DFT results

C11H11AgN2O3S in P-1; r2SCAN+rVV10; zz component of the Ag electric-field-gradient tensor in its principal axis system: -20.3 ×10²¹ V/m²; electric field gradient asymmetry η at the silver nucleus: 0.63; zz component of the S electric-field-gradient tensor in its principal axis system: 0.69 ×10²¹ V/m²; electric field gradient asymmetry η at the sulfur nucleus: 0.85; magnitude of e²qQ/h at the S site: 1.16 MHz; highest zero-field quadrupole resonance frequency of the S nuclei: 0.645 MHz
V₄SiSe₈ in F4̄3m, no. 216; DFT-r2SCAN; magnetic moment: 0.00 Bohr magnetons per atom
Zn₂Mg₃La in C2/m, no. 12; DFT-r2SCAN; zz component of the La electric-field-gradient tensor in its principal axis system: 4.94 ×10²¹ V/m²; electric field gradient asymmetry η at the lanthanum nucleus: 0.08; magnitude of e²qQ/h at the La site: 24.6 MHz; highest zero-field quadrupole resonance frequency of the La nuclei: 5.26 MHz
Ru₂AlB₂ in P4/mbm, no. 127; MACE-MPA-0 (machine-learned potential) (remark: doubtful: it relaxed to a cell whose proportions differ from the given one's by over 8%); min. optical phonon freq. at Γ (imag. as negative): 52.55 1/cm
(110) In₂Ir₄Nb₃Sb₃ surface in P4̄3m, no. 215; r2SCAN+rVV10; surface energy: 2.19 J/m2
MnCsO₄ in Pnma, no. 62; DFT-r2SCAN; pressure shift rate of the highest-frequency vibrational mode: 2.9 cm-1/GPa; mode Grüneisen parameter γ(ω_max): 0.05; lowest mode Grüneisen constant from 50 cm-1 upwards: -0.01; incompressibility: 16 GPa
Co₃Y₂Ge in R3̄m, no. 166, neutral Co antisite on the Y site (CoY), supercell of 24 atoms; DFT-r2SCAN (remark: doubtful: the cells may be in different spin or electronic states, so their differences needn't come from the stated change); D(E) averaged from about 0.4 eV below to about 0.4 eV above E_F: 0.697 states/eV per atom
monoclinic TiO in C2/m, no. 12; r2SCAN+U; compression modulus: 179 GPa
(102) InBaSbF surface in P4/nmm, no. 129; r2SCAN+rVV10; vacuum work function: 3.04 eV
Ba₃SiO₅ in I4/mcm, no. 140, Ho substitutional on Ba (HoBa), lattice site 8h, frac. coords 0.18 0.68 0, in the growth limit where the defect forms most readily; r2SCAN with HSE06 band edges (remark: further charges may be stable); formation energy at the VBM for charge state +1: -2.05 eV
Y3GeTe2 in Immm; derived from the Boltzmann equation for a metal (on r2SCAN's electron-phonon coupling, with PBEsol's spin-orbit correction); density × phonon-limited electrical resistivity at room temperature: 146.4 μΩ cm g/cm³
Bi₂La in Cmce, no. 64; r2SCAN+rVV10; magnetic moment: 0.00 Bohr magnetons per atom
Al₅MgS₈ in F4̄3m, no. 216; DFT-r2SCAN; Al 3p electron count per atom (filled states): 1.6; S 3p electron count per atom (filled states): 4.8; mean energy of the filled sulfur 3p states measured from the Fermi level: -5.75 eV
CdKGeP₂ in P1̄, no. 2; r2SCAN+SOC; spin-splitting energy ΔE (VB): 0.00 meV; valence-band spin-splitting strength α_v: 0.00 eV Å; spin splitting Δ_CB: 0.00 meV; conduction-band spin-splitting coefficient α: 0.00 eV Å
FeHg₂KCl₈ in P1̄, no. 2; DFT-HSE06; computed minimum direct energy gap: 2.87 eV; computed E_g (with SOC): 2.82 eV
CoCsSbCl₆ in P312, no. 149; DFT-HSE06; computed minimum direct energy gap: 3.48 eV; computed E_g (with SOC): 3.46 eV